[BEEF-vdW] TiSnTaSe6 [No. 156]: cell volume = 232.3 Å³, number of formula units Z = 1, volume per atom = 25.82 Å³
[rev-vdW-DF2] GeBiSbTe4 [Pm]: cell volume = 447.0 Å³, number of atoms in the cell = 14
[r2SCAN+D3(BJ)] Zr3TaS8 [No. 166]: cell volume (hexagonal axes, 36 atoms) = 795.9 Å³
[mBEEF] L12 TiAl3: cell volume (4 atoms) = 61.40 Å³
[r2SCAN] VBe8Sn7As16 [No. 82]: cell volume (Z = 2) = 1404 Å³, volume per atom = 21.93 Å³
[PBEsol] Mg3Mn2SnBr18 [P-1] (remark: doubtful: it relaxed to a cell whose proportions differ from the given one's by over 8%): cell volume = 626.2 Å³, number of atoms in the cell = 24, volume per atom = 26.09 Å³
[PET-OMat-S (machine-learned potential)] PrBC [No. 107]: cell volume = 107.0 Å³, number of atoms in the cell = 6
[r2SCAN] BaCoIn6 [No. 123]: cell volume = 210.2 Å³, number of atoms in the cell = 8
[r2SCAN] K2ThNpO6 [No. 225]: cell volume = 665.2 Å³, number of atoms in the cell = 40, volume per atom = 16.63 Å³
[MACE-MPA-0 (machine-learned potential)] SrTiO3 [No. 127]: cell volume (10 atoms) = 122.6 Å³
[PBE+D3(BJ)] Te2As2S [No. 12]: cell volume (Z = 4) = 493.1 Å³
[r2SCAN] AgPt3Au2 [C2]: cell volume (12 atoms) = 195.2 Å³